Computed values

When Na₃Ba₂NpO₆ in C2/m is calculated with r²SCAN, the ΔEf is -2.6 eV atom⁻¹.

We ran r2SCAN+rVV10 on Ti₅Ru₁₀Sn₂Si₃ in C2/m and found that its ΔEf is -0.8 eV atom⁻¹.

We ran r²SCAN on Mg₂Pd₉Sn in P4/mmm and found that its ΔEf is -0.5 eV atom⁻¹.

We ran r²SCAN on AgZn₆Al₃ in P-3m1 and found that its ΔEf is 0.0 eV atom⁻¹.

When PdGeTe₃ in C2/m is calculated with r2SCAN+rVV10, the ΔEf is -0.2 eV atom⁻¹.

When Ag₈Cd₄TiSi₃Te₈Se₈ in C2 is calculated with r2SCAN+rVV10, the ΔEf is -0.3 eV atom⁻¹.

We ran r²SCAN on Fe₂CrSe₄ in P-1 and found that its ΔEf is -0.5 eV atom⁻¹.

When WCu in P6₃/mmc is calculated with HSE06, the ΔEf is 1.4 eV atom⁻¹.

When IrAgCuAl₅ in P3m1 is calculated with GGA-PBEsol, the ΔEf is -0.3 eV atom⁻¹.

When MgCd2Zn3Se6 in P3m1 is calculated with GGA-PBEsol, the ΔEf is -0.7 eV atom⁻¹.

When Mn₂CrO₅ in P-1 is calculated with HSE06, the ΔEf is -1.9 eV atom⁻¹.

When BaCuSi2As3 in Pnma is calculated with r²SCAN, the ΔEf is -0.5 eV atom⁻¹.

We ran r²SCAN on Ti₂CoAl₃ in P6₃/mmc and found that its ΔEf is -0.5 eV atom⁻¹.

We ran r2SCAN+U on Fe₃V₂W(PO₄)₆ in R3 and found that its ΔEf is -2.3 eV atom⁻¹.

When Ba(BF₄)F in P2₁ is calculated with r²SCAN, the ΔEf is -3.7 eV atom⁻¹.

When LaNi2Al3 in P6/mmm is calculated with r²SCAN, the ΔEf is -0.6 eV atom⁻¹.

When VMoPd₈ in P4/m is calculated with SevenNet-0 (machine-learned potential), the ΔEf is -0.2 eV atom⁻¹.

We ran r²SCAN on Rh5ZnGa4 in P4/mmm and found that its ΔEf is -0.7 eV atom⁻¹.

We ran r²SCAN on ZnHfN₂ in Pna2₁ and found that its ΔEf is -1.1 eV atom⁻¹.

When CuNb₃O₈ in P2₁/c is calculated with revPBE+D3, the ΔEf is -2.2 eV atom⁻¹.

We ran r2SCAN+rVV10 on In₂RuMoSe₆ in P2₁/c and found that its ΔEf is -0.6 eV atom⁻¹.

We ran r²SCAN on AgGaO2 in I-42d and found that its ΔEf is -1.3 eV atom⁻¹.

We ran r2SCANh on Y₃ThH₆ in R-3m and found that its ΔEf is -0.7 eV atom⁻¹.

We ran TM on Zr₂VCo₂Cu in P2₁/m (remark: doubtful: it includes the strain energy of another functional's geometry) and found that its ΔEf is -0.2 eV atom⁻¹.

We ran r²SCAN on Sc₄Sb₃Se in Pmm2 and found that its ΔEf is -1.3 eV atom⁻¹.

When Al₂Sn₄O₁₁ in P-1 is calculated with SevenNet-l3i5+D3(BJ) (machine-learned potential), the ΔEf is -2.0 eV atom⁻¹.

We ran r2SCAN+rVV10 on LiMg₄Ru₂H₁₃ in P6₃/mmc and found that its ΔEf is -0.4 eV atom⁻¹.

We ran r2SCAN+SOC on Pd2AuBi4 in R-3m (remark: doubtful: it includes the strain energy of another functional's geometry) and found that its ΔEf is -0.1 eV atom⁻¹.

We ran r²SCAN on V6ReFe in I4/mmm and found that its ΔEf is -0.2 eV atom⁻¹.

When NiAl₃O₅ in Pmmm is calculated with r2SCAN+U, the ΔEf is -2.7 eV atom⁻¹.

We ran r²SCAN on Mg₆MnN₅ in P6₃/mcm and found that its ΔEf is -0.8 eV atom⁻¹.

We ran r²SCAN on Ru₂ZnGe in Fm-3m and found that its ΔEf is -0.1 eV atom⁻¹.